DFT results

r2SCAN+rVV10 with independent particles and HSE06's gap predicts that NaCuSe (space group No. 194) has an ε∞ (IPA) of 6.70, a spread in the absorption edge across light polarizations of 2.66 eV, a photovoltaic efficiency limit for an absorber thickness of 500 nm of 32.7 % and an α(589 nm) of 7.11 per μm.